## monoclinic C12H2F8N2 (P2_1/c)
r2SCAN+rVV10 shifted to the HSE06 gap results
n at 589 nm along the indicatrix axis 59° from the crystallographic c axis: 1.44
index of refraction for b-polarized light (589 nm): 2.08
real part of the refractive index at 589 nm with the electric field 28° off the a axis: 2.30

## hexagonal BaHgO2 (P6_322)
r2SCAN shifted to the HSE06 gap results
n_⊥c (λ = 589 nm): 1.98
n_c(589 nm): 2.18